Calculated properties

At the DFT-PBEsol level, Ba2BiNbO6 (Amm2) shows a unit cell volume of 332.8 Å³ and a number of formula units Z of 2.
At the DFT (r2SCAN) level, Ag5SbS4 (Immm) shows a volume of the unit cell of 420.2 Å³ and a number of formula units Z of 2.
According to r2SCAN+U, KMn4NCl6 (P-421m) has a volume of the conventional unit cell of 602.2 Å³ and a number of formula units Z of 2.
At the DFT (LDA) level, In3PAsSb (P3m1) shows a unit cell volume (Z = 1) of 172.0 Å³.
At the DFT (LDA) level, Ta2W (I4/mmm) shows a conventional cell volume of 98.88 Å³ and a number of atoms in the cell of 6.
At the DFT-PBE level, Na3Li3Bi2 (P3m1) shows a unit cell volume of 211.7 Å³ and a number of formula units Z of 1.
According to AM05, Pt2Si (P63/mmc) has a cell volume V (Z = 2) of 86.59 Å³.
According to SevenNet-l3i5 (machine-learned potential), PdAu3N (Pm-3m) has a volume of the conventional unit cell of 77.91 Å³ and a number of atoms in the cell of 5.
At the OFR2 level, ZrPdGe (P63mc) shows a unit cell volume (Z = 2) of 104.8 Å³.
According to HSE06+D3, Zn2SeCl2 (P-3m1) has a unit cell volume of 104.3 Å³ and a number of atoms in the cell of 5.
At the MACE-MPA-0 (machine-learned potential) level, AuPdIn (C2/m) shows a cell volume of 217.1 Å³ and a number of atoms in the cell of 12.
At the DFT-PBEsol level, Mg4Zr4PdAu3In4 (P-43m) shows a unit cell volume (Z = 1) of 312.8 Å³.
At the DFT (r2SCAN) level, BaRhIn5 (P4/mmm) shows a volume of the conventional unit cell of 181.4 Å³ and a number of atoms in the cell of 7.
At the DFT (r2SCAN) level, W4NiGaS8 (F-43m) shows a unit cell volume (Z = 4) of 966.5 Å³ and a volume per atom of 17.26 Å³.
At the hybrid DFT (HSE06) level, beta-PrZnPO shows a unit-cell volume (hexagonal axes) of 436.3 Å³ and a number of atoms in the cell of 24.
At the DFT (r2SCAN) level, Na2SiOS2 (Cmc21) shows a conventional cell volume (Z = 4) of 485.0 Å³.
According to r2SCAN+rVV10, Hf2Ru3Sb2 (R3m) has a unit-cell volume (hexagonal axes) of 376.5 Å³ and a number of atoms in the cell of 21.
At the DFT (r2SCAN) level, Ca4Mg3H14 (P-62m) shows a conventional cell volume (21 atoms) of 228.9 Å³ and a volume per atom of 10.90 Å³.
According to DFT (r2SCAN), K2Cd(N3)4 (C2) has a unit cell volume of 489.3 Å³ and a number of atoms in the cell of 30.
At the DFT (r2SCAN) level, V13S16 (P-1) shows a cell volume of 477.3 Å³, a number of formula units Z of 1 and a volume per atom of 16.46 Å³.
According to MACE-MPA-0 (machine-learned potential), MnZnTe2 (P-3m1) has a conventional cell volume of 98.19 Å³, a number of formula units Z of 1 and a volume per atom of 24.55 Å³.
According to DFT-PBE, wurtzite CdS (P63mc) has a conventional cell volume of 104.7 Å³ and a number of formula units Z of 2.
At the DFT (r2SCAN) level, Sr2ZrRuO6 (I4/m) shows a volume of the conventional unit cell (20 atoms) of 260.9 Å³.
According to DFT-PBEsol, Ag (Fm-3m) has a cell volume V (4 atoms) of 66.58 Å³.